Formula  Space group  Case  Functional  Remark  Result
AlCr4S8  F-43m, #216  -  r2SCAN  -  entropy of lattice vibrations at 50 K 30 J/(mol K); entropy of lattice vibrations at 100 K 92 J/(mol K); entropy of lattice vibrations at 200 K 229 J/(mol K); entropy of lattice vibrations at 298 K 335 J/(mol K); entropy of lattice vibrations at 600 K 547 J/(mol K); entropy of lattice vibrations at 1000 K 710 J/(mol K)
T′-CuLa2O4  -  -  a learned potential, quasi-harmonic to first order, at constant pressure, without any electrons' part, on a structure that the potential relaxed and DFT didn't  -  constant-pressure heat capacity at room temperature from a machine-learning potential 149.8 J/(mol K)
Cu4RuZn5  Pmmm, #47  -  r2SCAN  -  E_above_hull 44 meV per atom; atomisation energy per atom 3.00 eV per atom; DOS at EF 0.24 per eV per atom; unenhanced Sommerfeld coefficient γ 5.6 mJ/(mol K²); ρ_calc 8.96 g/cm³
PdTiSe4  P2/m  -  r2SCAN+rVV10  -  E_above_hull 65 meV per atom; atomisation energy per atom 4.11 eV per atom; DOS at EF 0.26 per eV per atom; unenhanced Sommerfeld coefficient γ 3.60 mJ/(mol K²); ρ_calc 5.99 g/cm³
Al3Ir2Rh  Cmmm, #65  -  PBEsol+DMFT  -  coefficient of the T-linear term in the electronic heat capacity 4.332 mJ/(mol K²)
RuSc6Te2  P-62m, #189  -1.5% strain applied along the [1-100] axis  PBEsol+DMFT  -  coefficient of the T-linear term in the electronic heat capacity 25.659 mJ/(mol K²)
LaMnOSe2  C2/m, #12  -  r2SCAN  -  Cv (T = 50 K) 37.5 J/(mol K); Cv (T = 100 K) 77.0 J/(mol K); Cv (T = 200 K) 106.0 J/(mol K); Cv (T = 298 K) 115.5 J/(mol K); Cv (T = 600 K) 122.0 J/(mol K); Cv (T = 1000 K) 124.0 J/(mol K)
In0.15Ge0.23Te0.62 glass  -  -  r2SCAN+rVV10  a learned potential made the glass  vibrational contribution to the entropy at room temperature 5.71 k_B per atom; zero-point energy 19.6 meV per atom